Simulation summary

With PBEsol, quasi-harmonic to first order, at constant pressure, with the electrons' part, if any, we obtain for Ac1 P12 Ru4 (space group Im-3, #204) a Cp at 300 K (PBEsol) of 364 J/(mol K).